Calculated properties

formula, symmetry, functional, remark, result
orthorhombic radium thorium sulfide (Ra2ThS4), Pbam, r2SCAN+rVV10, -, volume of the unit cell (14 atoms) 449.0 Å³
hexagonal NiHf2AsP, P63/mmc, DFT-r2SCAN, -, volume of the unit cell 162.4 Å³; number of formula units Z 2
chalcopyrite InAgSe2, -, DFT-PBEsol, -, volume of the unit cell 437.0 Å³; number of atoms in the cell 16
TaSiC2, P3m1, rev-vdW-DF2, -, volume of the unit cell (Z = 2) 98.06 Å³
rhombohedral titanium niobium oxide (TiNbO3), R-3, DFT-r2SCAN, -, volume of the unit cell (hexagonal axes) 329.4 Å³; number of formula units Z 6; volume per atom 10.98 Å³
trigonal indium gallium aluminum arsenide (InGaAlAs3), P3m1, GFN1-xTB (tight binding), -, volume of the unit cell (6 atoms) 141.9 Å³
tetragonal lead lanthanum manganese sulfide (PbLa2MnS5), I4/mcm, DFT-r2SCAN, -, volume of the unit cell 860.8 Å³; number of atoms in the cell 36
orthorhombic scandium indium nitride (ScIn2N3), Cmc21, DFT-PBEsol, -, volume of the unit cell (Z = 4) 359.6 Å³
cubic rubidium iron chloride (RbFeCl3), I4132, DFT-r2SCAN, -, volume of the unit cell 986.8 Å³; number of atoms in the cell 40; volume per atom 24.67 Å³
tetragonal titanium tin sulfide (TiSnS4), I-4, DFT-r2SCAN, -, volume of the unit cell (Z = 2) 322.3 Å³
monoclinic B4P3N, Cm, GFN1-xTB (tight binding), -, volume of the unit cell 166.9 Å³; number of atoms in the cell 16
hexagonal zirconium vanadium antimonide (Zr5VSb3), P63/mcm, DFT-r2SCAN, -, volume of the unit cell (Z = 2) 382.9 Å³
YSc2GaN4, I4/mmm, DFT-r2SCAN, -, volume of the unit cell (Z = 2) 189.9 Å³
trigonal Au-Pb-Bi compound AuPbBi, P3m1, DFT-PBEsol, -, volume of the unit cell (Z = 1) 84.19 Å³
BaCa, Pm-3m, DFT-PBEsol, -, volume of the unit cell 98.97 Å³; number of formula units Z 1; volume per atom 49.49 Å³
rhombohedral iridium sulfide (Ir3S8), R-3, r2SCAN+rVV10, -, "volume of the unit cell (hexagonal axes, Z = 3) 544.8 Å³"
full-Heusler SnCo2Fe, -, TM, -, volume of the unit cell (Z = 4) 208.3 Å³
Hg4BeSe5, I-4, r2SCAN+rVV10, -, volume of the unit cell (Z = 2) 520.2 Å³
tetragonal Mn-Co-Al compound MnCo4Al5, P4/mmm, PET-OMat-S (machine-learned potential), -, volume of the unit cell (Z = 1) 118.7 Å³
monoclinic tantalum titanium tin sulfide (TaTi2SnS8), P2/m, rev-vdW-DF2, -, volume of the unit cell (12 atoms) 241.1 Å³
tetragonal potassium iron bromide (K2FeBr4), I-42m, r2SCAN+U+rVV10, -, volume of the unit cell (14 atoms) 637.4 Å³
AlHf3N5, P21/m, DFT-r2SCAN, -, volume of the unit cell 223.6 Å³; number of formula units Z 2
Cu2SiS3, Cmc21, SevenNet-l3i5 (machine-learned potential), -, volume of the unit cell (24 atoms) 427.1 Å³
cubic Nb-Ir-Cu-Al compound NbIrCuAl, F-43m, PET-OMAD-S (machine-learned potential), -, volume of the unit cell (Z = 4) 231.4 Å³
cubic Y3GeN, Pm-3m, N12, -, volume of the unit cell 100.6 Å³; number of formula units Z 1; volume per atom 20.13 Å³
cubic Fe-In compound Fe3In, Fm-3m, WC, -, volume of the unit cell (Z = 4) 211.6 Å³
monoclinic Rh-Ni-Al compound RhNiAl2, C2/m, DFT-r2SCAN, -, volume of the unit cell 104.7 Å³; number of formula units Z 2
NiPb4, P3121, DFT-PBEsol, -, volume of the unit cell (Z = 3) 378.6 Å³
TlNiGaF6, P312, CHGNet 0.3.0 (machine-learned potential), -, volume of the unit cell 149.6 Å³; number of atoms in the cell 9
AlBP2, P-3m1, PBE+D3(BJ), doubtful: the cell's symmetry or starting geometry may have kept it from a lower structure, volume of the unit cell 120.1 Å³; number of formula units Z 2
trigonal Al2B4N5P, P3m1, r2SCAN+rVV10, -, volume of the unit cell (12 atoms) 111.6 Å³
rhombohedral Pt-Ni compound PtNi, R-3m, EAM (force field), -, "volume of the unit cell (hexagonal axes, 6 atoms) 75.93 Å³"